Cu4O3 in I41/amd
functional: MACE-MPA-0 (machine-learned potential)
unit cell volume: 345.6 Å³
number of atoms in the cell: 28

trigonal B₃PAsSb in P3m1
functional: MACE-MPA-0 (machine-learned potential)
unit cell volume: 87.98 Å³
number of formula units Z: 1

tetragonal Ga₄N₂PAs in I4̄2m
functional: r2SCAN
unit cell volume (Z = 2): 254.9 Å³

Ca4Co4SiGeN2 in C2/m
functional: MACE-MPA-0 (machine-learned potential)
unit cell volume: 396.5 Å³
number of atoms in the cell: 24

monoclinic sodium lithium molybdenum oxide (Na₂Li₂MoO₄) in C2/m
functional: PBEsol
unit cell volume (18 atoms): 205.3 Å³

Cu5O4(AsO4)2 in P-1
functional: r2SCAN
unit cell volume (Z = 1): 219.8 Å³

trigonal K₃Cl₂Br in P3̄m1
functional: optB88-vdW
unit cell volume: 168.3 Å³
number of atoms in the cell: 6
volume per atom: 28.06 Å³

CuAc2O4 in I4/mmm
functional: r2SCAN+rVV10
unit cell volume: 201.7 Å³
number of atoms in the cell: 14

La6Co3Ga in P21/m
functional: r2SCAN
unit cell volume: 551.6 Å³
number of formula units Z: 2

rhombohedral rubidium gadolinium copper oxide (RbGd₃Cu₂O₆) in R3̄m
functional: PBE
unit cell volume (hexagonal axes, 36 atoms): 609.8 Å³

monoclinic C₂H₆Cl₂SO in P2₁
functional: HSE06+D3
unit cell volume: 322.9 Å³
number of atoms in the cell: 24

monoclinic yttrium scandium aluminum nitride (YSc₃AlN₅) in Cm
functional: PBE
unit cell volume: 233.5 Å³
number of formula units Z: 2

tetragonal strontium titanium molybdenum oxide (Sr₂TiMoO₆) in P4/mmm
functional: HSE06
remark: doubtful: a missing or small moment may come from starting with too little spin, or none
unit cell volume: 120.8 Å³
number of formula units Z: 1
volume per atom: 12.08 Å³

rhombohedral copper niobium fluoride (CuNbF₆) in R3̄
functional: r2SCAN
unit cell volume (hexagonal axes): 328.8 Å³
number of atoms in the cell: 24

Zr4Mo4SiGe3 in Pm
functional: PBEsol
unit cell volume: 203.1 Å³
number of atoms in the cell: 12

NaCuCoO4 in P2/m
functional: r2SCAN+U
unit cell volume (Z = 1): 75.39 Å³